Computed values

When SrLaSi$_2$ (strontium lanthanum silicide) (Amm2, orthorhombic) is calculated with r2SCAN (remark: metallic, and in good metals electrons carry most of the heat), the Pugh's ductility index (B/G) is 1.46, the longitudinal sound velocity v$_L$ is 4.94 km s⁻¹, the shear sound velocity is 2.95 km s⁻¹, the Debye sound velocity v$_D$ is 3.27 km s⁻¹, the T$_{Debye}$ is 326 K and the κ$_L$,min is 0.68 W/(m K).
We ran r2SCAN on rhombohedral BiAlO3 (R3c) (+1% biaxial strain in the (10-10) plane) and found that its average volume per atom is 11.2 Å³/atom.